Simulation summary

N₂H₈VOF₄ (Pna2₁, #33); r²SCAN+U+rVV10 and HSE06; maximum e_31,f of a clamped film 0.13 C m⁻²; max. energy harvesting FoM 0.23 GPa